According to r2SCAN+rVV10, amorphous hafnium yttrium lanthanum aluminum oxide (Hf0.48Y0.25La0.18Al0.09O1.74) (remark: a learned potential made the glass) has a harmonic heat capacity (500 K) of 0.378 J/(g K) and a harmonic heat capacity (600 K) of 0.390 J/(g K).

At the r2SCAN meta-GGA level, Tl3Cr2HfSe6 (C2/m) shows a plasma frequency of 1.73 eV, a rms Fermi velocity of 3.76 ×10⁵ m/s, a resistivity times mean free path of 67.2 ×10⁻¹⁶ Ω m², a lowest plasma frequency of 1.29 eV, a highest plasma frequency of 1.92 eV and a resistivity times mean free path along best axis of 56.8 ×10⁻¹⁶ Ω m².

According to r2SCAN meta-GGA, MgGa9Al2 (P6/mmm) has an electrons outside the atoms per formula unit of 0.04.

At the r2SCAN meta-GGA level, tetragonal Al9Cu2Sr (I4_1/amd) shows a permittivity at 633 nm (ε1) of -27 and a permittivity at 633 nm (ε2) of 26.

According to PBEsol+DMFT, Ta2VO6 (P42/mnm) (+1% biaxial strain in the (100) plane) (remark: not the ground state) has a largest lasting moment of a d shell in the paramagnet of 2.906 μB and a largest instantaneous moment of a d shell of 3.003 μB.

At the r2SCAN+rVV10 level, monoclinic TlCs5Cl6 (C2/m) shows a distance to the next valence band of 0.60 eV.

At the r2SCAN meta-GGA level, tetragonal MnTa5 (P4/mmm) shows an absorption of a small sphere in water (400 to 700 nm) of 13 μm²/μm³ and an absorption of a small sphere in water (700 to 1350 nm) of 5.1 μm²/μm³.

At the r2SCAN meta-GGA level, tetragonal Cu2Zr2Sc (P4/mbm) shows an interband ε2 (0.5 eV) of 84, an interband ε2 (0.75 eV) of 65, an interband ε2 (1 eV) of 54, an interband ε2 (1.25 eV) of 39, an interband ε2 (1.5 eV) of 20 and an interband ε2 (2 eV) of 12.

At the the study of a defect (r2SCAN, against HSE06's band edges) level, Na at an interstitial site in monoclinic BiLaO4 (C2/c) shows a defect's formation energy in mid-gap, under the growth that favours it of 0.60 eV and a mid-gap cost of interstitial Na from its element of -2.48 eV.

According to DFT (PBEsol), wurtzite InP (-2.4% uniaxial strain parallel to [11-20]) has a lowest optical phonon at the zone centre (negative if imaginary) of 48.80 cm⁻¹.

At the r2SCAN+rVV10 shifted to the HSE06 gap level, monoclinic SnUK2Te4 (P2/m) shows a calculated onset above band gap of 0.37 eV, an onset of direct absorption at 10 per μm of 2.24 eV, a direct absorption at 589 nm of 8.1 per μm and an efficiency of an ideal solar cell 0.5 μm thick by direct absorption of 22.7 %.

At the r2SCAN meta-GGA level, monoclinic Cu4La4K2S9 (C2/m) shows an energy above hull of 26 meV/atom, a cohesive energy of 4.80 eV/atom and a density of 4.28 g/cm³.

According to r2SCAN meta-GGA, cubic InAuNb6 (Pm-3) has a unscreened plasma energy of free electrons of 3.55 eV, a lowest plasmon of 18.85 eV, a plasmonic quality −ε1/ε2 at 633 nm of 0.19, a sunlight absorbed by an opaque piece of 34 %, a daylight through a 10 nm film of 16 % and a mean interband ε2 from 800 to 2500 nm of 56.

According to r2SCAN meta-GGA, hexagonal SnAl3IrY3Si (P-6) has a field gradient Vzz (Y) of 2.70 ×10²¹ V/m², a field gradient's asymmetry (Y) of 0.27, a field gradient Vzz (Al) of -2.97 ×10²¹ V/m², a field gradient's asymmetry (Al) of 0.34, a quadrupole coupling size (Al) of 10.5 MHz and a highest NQR line (Al) of 3.09 MHz.

According to HSE06 hybrid DFT, rhombohedral CrSbSe2 (R-3m) has a calculated band gap of 0.0 eV.

According to r2SCAN+rVV10, CsTlAgI3 (P21/m) has a field gradient Vzz (Cs) of -3.13 ×10²¹ V/m², a field gradient's asymmetry (Cs) of 0.31, a quadrupole coupling size (Cs) of 0.259 MHz, a highest NQR line (Cs) of 0.055 MHz, a field gradient Vzz (Tl) of -2.69 ×10²¹ V/m² and a field gradient's asymmetry (Tl) of 0.76.

At the r2SCAN meta-GGA level, hexagonal PdNiLa2Ge2 (P-6m2) shows a volume of 22 Å³/atom.

According to r2SCAN+U, monoclinic Mn5La4BaO15 (C2/m) has a mean Bader basin volume (Ba) of 20.3 Å³, a mean Bader basin volume (La) of 17.6 Å³, a mean Bader basin volume (Mn) of 7.0 Å³ and a mean Bader basin volume (O) of 11.5 Å³.

According to r2SCAN meta-GGA, rhombohedral Au2AgPdBa6 (R3) has a resistivity times mean free path along worst axis of 51.9 ×10⁻¹⁶ Ω m².

According to r2SCAN+U, CsPu(PO4)2 (P-3) has a calculated band gap of 1.2 eV.

According to r2SCAN shifted to the HSE06 gap, rock salt AgCl has a direct absorption at 589 nm of 0.00 per μm and an efficiency of an ideal solar cell 0.5 μm thick by direct absorption of 0.0 %.

According to r2SCAN meta-GGA, tetragonal Ni9NbSb2 (P4/mmm) has a nearest neighbours (Nb–Ni) of 2.55 Å, a nearest neighbours (Ni–Ni) of 2.55 Å and a nearest neighbours (Ni–Sb) of 2.60 Å.

At the r2SCAN meta-GGA level, tetragonal SnRh2Y3 (P4/mmm) shows an interband ε2 (3 eV) of 13 and an interband ε2 (5 eV) of 8.5.

At the r2SCAN meta-GGA level, cubic ZnMg3S4 (P-43m) shows a bulk over shear modulus of 2.72, a longitudinal sound speed of 6.14 km/s, a transverse sound speed of 3.05 km/s, a mean sound speed of 3.42 km/s, a Debye temperature of 364 K and a minimum lattice thermal conductivity of 0.87 W/(m K).

At the r2SCAN meta-GGA level, a substitutional Hf impurity in cubic Co (Fm-3m) (site fraction 1/27) shows a density of states within about 0.4 eV of the Fermi level of 0.754 states/eV per atom, a spin polarisation near the Fermi level of -64.94 %, a net spin moment of the cell of 45.87 μB and a largest spin moment on one atom of 1.974 μB.

According to DFT (PBEsol), the neutral Si vacancy in tetragonal Sc3Si2 (P4/mbm) (supercell size: 30 atoms) has a density of states within about 0.4 eV of the Fermi level of 0.970 states/eV per atom.

At the r2SCAN meta-GGA level, monoclinic MoCu5O4 (C2/c) shows an energy of formation of -0.8 eV/atom.

At the DFT-LDA level, In4Se3S (R3m) shows a calculated smallest direct gap of 0.333 eV.

According to r2SCAN+rVV10, monoclinic C6H10N8O8Zn3 (P2_1/c) has an energy above hull of 172 meV/atom, a cohesive energy of 4.50 eV/atom and a density of 2.45 g/cm³.

At the r2SCAN+U level, orthorhombic MnSeO4 (Pnma) shows an electrons per atom (filled shells, Mn 3d) of 5.1, a band centre from the valence band top (filled shells, Mn 3d) of -2.21 eV, an electrons per atom (filled shells, Se 4p) of 1.4, a band centre from the valence band top (filled shells, Se 4p) of -6.76 eV, an electrons per atom (filled shells, O 2p) of 5.0 and a band centre from the valence band top (filled shells, O 2p) of -3.71 eV.

According to SOGGA11, Ti2WCuAl8 (Amm2) has a density of states within about 0.4 eV of the Fermi level of 0.440 states/eV per atom.

At the r2SCAN meta-GGA level, tetragonal AlN (P4_2/mnm) (at T = 300 K) shows a lattice thermal conductivity within one 100 nm grain (a) of 64 W/(m K), a lattice thermal conductivity within one 100 nm grain (b) of 64 W/(m K) and a lattice thermal conductivity within one 100 nm grain (c) of 100 W/(m K).